Calculated properties

Within r2SCAN+rVV10, Hf2Se3S (space group P-3m1) (temp. 600 K) is found to have a cutoff frequency for 50% of the phonon heat transport in 100 nm grains of 45 cm-1 and a cutoff frequency for 90% of the phonon heat transport in 100 nm grains of 103 cm-1.
PdBaO2 (space group Cmcm) (temp. 600 K) was studied in DFT-r2SCAN, where its cutoff frequency for 50% of the phonon heat transport in 100 nm grains equals 84 cm-1 and its cutoff frequency for 90% of the phonon heat transport in 100 nm grains equals 228 cm-1.
Zr2La2O5S2 (space group I4/mmm) (temp. 300 K) was studied in DFT-r2SCAN, where its cutoff frequency for 50% of the phonon heat transport in 100 nm grains equals 81 cm-1 and its cutoff frequency for 90% of the phonon heat transport in 100 nm grains equals 297 cm-1.
Mg3CrN4 (space group Pmn21) (at 600 K) was studied in DFT-r2SCAN, where its cutoff frequency for 50% of the phonon heat transport in 100 nm grains equals 130 cm-1 and its cutoff frequency for 90% of the phonon heat transport in 100 nm grains equals 276 cm-1.
RhTiAs (space group F-43m) (temp. 600 K) was studied in DFT-r2SCAN, where its cutoff frequency for 50% of the phonon heat transport in 100 nm grains equals 105 cm-1 and its cutoff frequency for 90% of the phonon heat transport in 100 nm grains equals 180 cm-1.
Within r2SCAN+rVV10, In6Se7 (space group P2_1/m) (temp. 300 K) is found to have a cutoff frequency for 50% of the phonon heat transport in 100 nm grains of 35 cm-1 and a cutoff frequency for 90% of the phonon heat transport in 100 nm grains of 117 cm-1.
Within r2SCAN+U, FeOF (space group P4_2/m) (temp. 600 K) is found to have a cutoff frequency for 50% of the phonon heat transport in 100 nm grains of 117 cm-1 and a cutoff frequency for 90% of the phonon heat transport in 100 nm grains of 275 cm-1.
Al4As2O9 (space group Pbam) (temp. 600 K) was studied in DFT-r2SCAN, where its cutoff frequency for 50% of the phonon heat transport in 100 nm grains equals 98 cm-1 and its cutoff frequency for 90% of the phonon heat transport in 100 nm grains equals 389 cm-1.
Within DFT-r2SCAN, BeMgO2 (space group Pna2_1) (temp. 300 K) is found to have a cutoff frequency for 50% of the phonon heat transport in 100 nm grains of 160 cm-1 and a cutoff frequency for 90% of the phonon heat transport in 100 nm grains of 423 cm-1.
Within DFT-r2SCAN, OsInBa2O6 (space group Fm-3m) (temp. 600 K) is found to have a cutoff frequency for 50% of the phonon heat transport in 100 nm grains of 82 cm-1 and a cutoff frequency for 90% of the phonon heat transport in 100 nm grains of 268 cm-1.
SrBaS2 (space group R-3m) (temp. 300 K) was studied in r2SCAN+rVV10, where its cutoff frequency for 50% of the phonon heat transport in 100 nm grains equals 70 cm-1 and its cutoff frequency for 90% of the phonon heat transport in 100 nm grains equals 138 cm-1.
marcasite-type RuN2 (temp. 300 K) was studied in DFT-r2SCAN, where its cutoff frequency for 50% of the phonon heat transport in 100 nm grains equals 146 cm-1 and its cutoff frequency for 90% of the phonon heat transport in 100 nm grains equals 311 cm-1.
Within DFT-r2SCAN, IrSiTe (space group P2_1/c) (temp. 600 K) is found to have a cutoff frequency for 50% of the phonon heat transport in 100 nm grains of 81 cm-1 and a cutoff frequency for 90% of the phonon heat transport in 100 nm grains of 128 cm-1.
rock-salt MgSe (temp. 300 K) was studied in DFT-r2SCAN, where its cutoff frequency for 50% of the phonon heat transport in 100 nm grains equals 104 cm-1 and its cutoff frequency for 90% of the phonon heat transport in 100 nm grains equals 156 cm-1.
Within r2SCAN+rVV10, HoO2H2Cl (space group P2_1/m) (temp. 300 K) is found to have a cutoff frequency for 50% of the phonon heat transport in 100 nm grains of 73 cm-1.
Ca4Se3S (space group P4/mmm) (temp. 600 K) was studied in r2SCAN+rVV10, where its cutoff frequency for 50% of the phonon heat transport in 100 nm grains equals 95 cm-1 and its cutoff frequency for 90% of the phonon heat transport in 100 nm grains equals 143 cm-1.
Within r2SCAN+rVV10, Sr5Sb3F (space group I4/mcm) (at 300 K) is found to have a cutoff frequency for 50% of the phonon heat transport in 100 nm grains of 48 cm-1 and a cutoff frequency for 90% of the phonon heat transport in 100 nm grains of 119 cm-1.
Mn3PdO8 (space group R-3m) (at 300 K) was studied in r2SCAN+U+rVV10, where its cutoff frequency for 50% of the phonon heat transport in 100 nm grains equals 146 cm-1 and its cutoff frequency for 90% of the phonon heat transport in 100 nm grains equals 295 cm-1.
PtYSb (space group F-43m) (temp. 600 K) was studied in DFT-r2SCAN, where its cutoff frequency for 50% of the phonon heat transport in 100 nm grains equals 54 cm-1 and its cutoff frequency for 90% of the phonon heat transport in 100 nm grains equals 136 cm-1.
BaSi6N8 (space group Imm2) (temp. 300 K) was studied in DFT-r2SCAN, where its cutoff frequency for 50% of the phonon heat transport in 100 nm grains equals 248 cm-1 and its cutoff frequency for 90% of the phonon heat transport in 100 nm grains equals 443 cm-1.
BaZnCr2O8 (space group R-3) (at 300 K) was studied in DFT-r2SCAN, where its cutoff frequency for 50% of the phonon heat transport in 100 nm grains equals 58 cm-1 and its cutoff frequency for 90% of the phonon heat transport in 100 nm grains equals 182 cm-1.
Within DFT-r2SCAN, EuLi2GeS4 (space group I-42m) (temp. 600 K) is found to have a cutoff frequency for 50% of the phonon heat transport in 100 nm grains of 57 cm-1 and a cutoff frequency for 90% of the phonon heat transport in 100 nm grains of 201 cm-1.
CoS2O6F2 (space group P-3) (at 300 K) was studied in r2SCAN+U+rVV10, where its cutoff frequency for 50% of the phonon heat transport in 100 nm grains equals 61 cm-1 and its cutoff frequency for 90% of the phonon heat transport in 100 nm grains equals 210 cm-1.
Within r2SCAN+U, Zn2NiSeO6 (space group C2/c) (at 600 K) is found to have a cutoff frequency for 50% of the phonon heat transport in 100 nm grains of 68 cm-1 and a cutoff frequency for 90% of the phonon heat transport in 100 nm grains of 171 cm-1.
InAlVF6 (space group P312) (at 300 K) was studied in r2SCAN+U, where its cutoff frequency for 50% of the phonon heat transport in 100 nm grains equals 115 cm-1 and its cutoff frequency for 90% of the phonon heat transport in 100 nm grains equals 301 cm-1.
LaTeCl (space group P4/nmm) (temp. 300 K) was studied in r2SCAN+rVV10, where its cutoff frequency for 50% of the phonon heat transport in 100 nm grains equals 76 cm-1 and its cutoff frequency for 90% of the phonon heat transport in 100 nm grains equals 183 cm-1.
Within r2SCAN+U, SnCrO2 (space group P6_3/mmc) (temp. 600 K) is found to have a cutoff frequency for 50% of the phonon heat transport in 100 nm grains of 179 cm-1 and a cutoff frequency for 90% of the phonon heat transport in 100 nm grains of 311 cm-1.
CrTmTeO6 (space group P-31c) (temp. 300 K) was studied in r2SCAN+U, where its cutoff frequency for 50% of the phonon heat transport in 100 nm grains equals 92 cm-1 and its cutoff frequency for 90% of the phonon heat transport in 100 nm grains equals 305 cm-1.
Au2Se (space group P4/nmm) (temp. 300 K) was studied in r2SCAN+rVV10, where its cutoff frequency for 50% of the phonon heat transport in 100 nm grains equals 33 cm-1 and its cutoff frequency for 90% of the phonon heat transport in 100 nm grains equals 96 cm-1.
MgO (space group Ibam) (temp. 600 K) was studied in DFT-r2SCAN, where its cutoff frequency for 50% of the phonon heat transport in 100 nm grains equals 166 cm-1 and its cutoff frequency for 90% of the phonon heat transport in 100 nm grains equals 348 cm-1.
PdCa2F6 (space group Cmce) (temp. 300 K) was studied in DFT-r2SCAN, where its cutoff frequency for 50% of the phonon heat transport in 100 nm grains equals 78 cm-1 and its cutoff frequency for 90% of the phonon heat transport in 100 nm grains equals 227 cm-1.
ZnMg2Sb2 (space group Ibam) (temp. 300 K) was studied in DFT-r2SCAN, where its cutoff frequency for 50% of the phonon heat transport in 100 nm grains equals 43 cm-1 and its cutoff frequency for 90% of the phonon heat transport in 100 nm grains equals 101 cm-1.